monoclinic YOF in #14 | r2SCAN+SOC | unit-cell volume (Z = 4) 170.1 Å³
tetragonal Ca2ScSbN4 in #91 | r2SCAN+rVV10 | unit cell volume 407.7 Å³ | number of formula units Z 4 | volume per atom 12.74 Å³
orthorhombic LiTa2N3 in #62 | DFT (r2SCAN) | unit cell volume (Z = 4) 242.9 Å³
BiTaO4 in I41/amd | DFT-PBE | cell volume (24 atoms) 389.7 Å³
CaLaFeMoO6 in P21 | r2SCAN+U | unit-cell volume (Z = 2) 244.0 Å³
Pb3(AsO4)2 in R-3m | DFT (r2SCAN) | volume of the conventional unit cell (hexagonal axes, Z = 3) 565.5 Å³
rhombohedral CsInSiO4 in #146 | r2SCANh | cell volume (hexagonal axes) 402.4 Å³ | number of atoms in the cell 21
orthorhombic Rb2ZnTe4 in #63 | r2SCAN+rVV10 | volume of the unit cell (28 atoms) 1003 Å³ | volume per atom 35.81 Å³